Computed values

hexagonal Am$_3$Cl$_3$O$_6$Ta (P6$_3$/m)
functional: DFT (r2SCAN)
site-projected magnetic moment of Am: 5.26 μB
site-projected magnetic moment of O: -0.07 μB

crystalline Ni gate on Al$_2$O$_3$
functional: r²SCAN with HSE06 band edges
remark: a learned potential made the glass; doubtful
p-type SBH: 3.513 eV

Hf3TiN4 (Pm-3m), Ti 2p core level, reference: titanium, in space group 194
functional: DFT (r2SCAN)
initial-state term of the binding energy shift ΔE$_B$: 1.14 eV

orthorhombic BaBr$_6$Th (Pmma), La atom occupying a Ba lattice site (La$_\text{Ba}$)
functional: r²SCAN+rVV10 with HSE06 band edges
remark: further charges may be stable; Its formation energy is below zero at every Fermi level, so either the crystal takes up this defect in bulk, or a competing phase that would limit it isn't listed
0–0 transition energy for hole capture starting from charge state 0: 3.22 eV
Franck-Condon shift d$_{FC}$ for capture of a hole by a center of charge 0: 0.57 eV
mean phonon energy of the q → q + 1 hole-capture transition with q = 0: 18 meV
Huang–Rhys factor S (lower bound, hole capture, q = 0): 32.6
classical barrier ΔE$_b$ for non-radiative hole capture in the 0 charge state: 3.04 eV
peak emission energy E$_{em}$ for hole capture at charge 0 (if radiative): 2.65 eV

hexagonal FeGeTa (P-62m)
functional: DFT (r2SCAN)
elastic tensor component C$_{11}$: 297 GPa
elastic tensor component C$_{12}$: 118 GPa
elastic tensor component C$_{13}$: 157 GPa
elastic tensor component C$_{33}$: 254 GPa
elastic tensor component C$_{44}$: 135 GPa

trigonal BiO$_6$PbPu (P-31c)
functional: DFT (r2SCAN)
in-plane (ab) hole effective mass: 4.8 m0
hole mass parallel to the c-axis: 1.6 m0

trigonal MnO$_6$TaV (P-31c)
functional: hybrid DFT (HSE06)
largest sphere-integrated Mn moment magnitude: 4.24 μB

Al0.375Ga0.625As/AlAs0.75P0.25 on Al0.375Ga0.625As(001)
functional: HSE06 + spin-orbit coupling
conduction-band edge of the second layer above that of the first layer: -0.319 eV
valence-band edge of the first layer above that of the second layer: 0.445 eV
theoretical band gap of the first layer: 1.807 eV
theoretical band gap of the second layer: 1.933 eV

monoclinic FRhSe$_3$Sr$_2$ (P2$_1$/m)
functional: DFT (r2SCAN)
atomic volume: 25 A^3/atom

orthorhombic Ba$_3$Bi$_4$Pd$_4$ (Pmmm)
functional: r²SCAN+rVV10
atomic volume: 29 A^3/atom

cubic ruthenium diselenide (100) surface
functional: DFT (r2SCAN)
surface energy per unit area: 1.1 J m⁻²

monoclinic Cl$_8$MgSn$_2$Sr (P2/m)
functional: r²SCAN+rVV10
unsigned quadrupole coupling constant (QCC) of Mg: 0.795 MHz
highest zero-field quadrupole resonance frequency of the Mg nuclei: 0.211 MHz
EFG tensor eigenvalue V$_{zz}$ for Sn: 1.21 ×10²¹ V/m²
quadrupole asymmetry parameter for tin: 0.80

trigonal CaCl$_6$NaV (P-31c)
functional: r²SCAN+U+rVV10
m$_e$* (∥ ab): 10 m0
electron effective mass along c: 8.0 m0

trigonal Co$_2$Ga$_2$Ge (0001) surface (P-3m1), Ga-terminated, with Co beneath
functional: DFT (r2SCAN)
workfunction: 4.7 eV

orthorhombic GePd$_5$Sc$_6$ (001) surface (Immm), Sc$_2$Pd$_2$-terminated, with Sc$_2$PdGe beneath
functional: DFT (r2SCAN)
isotropic surface stress f (tensile positive): 2.0 N/m

monoclinic Co$_2$La$_3$Y$_2$ (C2/m)
functional: DFT (r2SCAN)
closest Y–Co contact distance: 2.84 Å
closest La–Co contact distance: 2.93 Å

orthorhombic CoSi$_2$Tb (Cmcm)
functional: DFT (r2SCAN)
average interband dielectric loss factor ε″ over the 800–2500 nm band: 24

Ba5SrO6 (C2/m), interstitial H
functional: DD-RSH-CAM
(+/-) transition level above the valence band: 3.83 eV
(+/-) transition level below the conduction band: 0.95 eV

cubic CuInSb (F-43m)
functional: DFT (r2SCAN)
bulk modulus B: 73 GPa

monoclinic AuCuNa$_4$P$_2$ (C2/m)
functional: DFT (r2SCAN)
density-of-states mass of conduction electrons: 0.40 m0
300 K effective density of conduction-band states N$_C$: 6.3e+18 cm⁻³
CB1–CB2 separation: 0.22 eV
valence-band hole effective mass: 0.42 m0
hole density-of-states effective mass: 2.4 m0
effective density of states at the valence band edge at 300 K: 9.2e+19 cm⁻³

BaBiSbO6 (P-31c), N on O's site
functional: r²SCAN with HSE06 band edges
acceptor ionization energy (0/-): 2.41 eV
(0/-) acceptor level below the conduction band: 0.95 eV

La2PtGa5 (Cmcm)
functional: DFT (r2SCAN)
atomic volume: 21 A^3/atom

orthorhombic Al$_2$LaY (Amm2)
functional: DFT (r2SCAN)
⟨V$_{Bader}$⟩(La): 26.9 Å3
⟨V$_{Bader}$⟩(Y): 20.2 Å3
⟨V$_{Bader}$⟩(Al): 32.2 Å3

cubic magnesium germanide, based on the r2SCAN crystal structure
functional: HSE06 with spin-orbit coupling
theoretical minimum direct energy gap: 1.68 eV
experiment: smallest direct gap = 1.6 eV (fluorite, Γ15 to Γ1 transition, from optical spectra)